1. Zn2HfSnO6 (R3): SevenNet-l3i5+D3(BJ) (machine-learned potential) volume of the unit cell (hexagonal axes, 30 atoms) 348.1 Å³
2. Cd2Sn2S3Te (Amm2, orthorhombic): r2SCAN+rVV10 (remark: doubtful: it relaxed to a cell whose proportions differ from the given one's by over 8%) conventional cell volume 381.8 Å³, number of formula units Z 2
3. TaNi3GeSi3 (Pm, monoclinic): DFT-PBEsol cell volume (Z = 1) 105.6 Å³, volume per atom 13.20 Å³
4. AgNi(SO4)2 (R-3): DFT-r2SCAN cell volume V (hexagonal axes) 409.7 Å³, number of atoms in the cell 36, volume per atom 11.38 Å³